AlB2-type yttrium diboride was studied in DFT (r2SCAN), where its unit-cell volume equals 36.44 Å³ and its number of formula units Z equals 1.